Computed values

Calculations on Sr2Rh3Zn [R-3m] with PBEsol+DMFT yield an electronic heat capacity coefficient γ of 9.138 mJ/(mol K²).
With r2SCAN meta-GGA, we obtain for Hf₂VMn₃ [R3̄m, #166] an energy above hull of 1 meV/atom, a cohesive energy of 4.70 eV/atom, a states at Fermi level of 0.62 per eV per atom, an unenhanced Sommerfeld coefficient of 8.70 mJ/(mol K²), a density of 10.05 g/cm³ and a formation energy with spin-orbit coupling of -0.193 eV/atom.
With r2SCAN meta-GGA, we obtain for La₂EuS₄ [I4̄2d, #122] an isochoric heat capacity (50 K) of 51.8 J/(mol K), an isochoric heat capacity (100 K) of 111.3 J/(mol K), an isochoric heat capacity (200 K) of 153.3 J/(mol K), an isochoric heat capacity (298 K) of 164.5 J/(mol K), an isochoric heat capacity (600 K) of 172.2 J/(mol K) and an isochoric heat capacity (1000 K) of 173.6 J/(mol K).
With a learned potential, harmonic, on a structure that the potential relaxed and DFT didn't, we obtain for W3Se5S5 [P1] a ratio of the lowest phonon gap's upper edge to its lower (1 if there is no gap) by a learned potential of 1.17, a zero-point energy by a learned potential of 42.8 meV per atom and a vibrational entropy at 298 K by a learned potential of 384 J/(mol K).
With r2SCAN meta-GGA, we obtain for CaPd₆Cu₆ [Immm, #71] an energy above hull of 0.0 meV/atom, a cohesive energy of 4.11 eV/atom, a states at Fermi level of 0.28 per eV per atom, an unenhanced Sommerfeld coefficient of 8.7 mJ/(mol K²) and a density of 9.50 g/cm³.
Calculations on ZnMnS₂ [P3m1, #156] with r2SCAN meta-GGA yield a vibrational entropy (50 K) of 13.6 J/(mol K), a vibrational entropy (100 K) of 39.6 J/(mol K), a vibrational entropy (200 K) of 86.4 J/(mol K), a vibrational entropy (298 K) of 120.8 J/(mol K), a vibrational entropy (600 K) of 187.2 J/(mol K) and a vibrational entropy (1000 K) of 237.2 J/(mol K).
With PBEsol+DMFT, we obtain for a (100)-oriented slab of Hf₂Co₂In (~7 Å thick, indexed on the ordered crystal's axes, outermost Co replaced by Ir) an electronic heat capacity coefficient γ of 10.905 mJ/(mol K²).
Calculations on BaCaAu₄In₂ [R3̄m, #166] with r2SCAN meta-GGA yield an energy above hull of 75 meV/atom, a cohesive energy of 3.45 eV/atom, a states at Fermi level of 0.49 per eV per atom, an unenhanced Sommerfeld coefficient of 9.20 mJ/(mol K²), a density of 9.92 g/cm³ and a formation energy with spin-orbit coupling of -0.623 eV/atom.